Computed values

TaPb2FeS6 (space group No. 225) by DFT (PBE) (remark: another spin order may be lower) → total magnetic moment 4.31 μB per formula unit
Mn4O8H3 (space group No. 6) by r²SCAN+U → total magnetic moment 7.00 μB per formula unit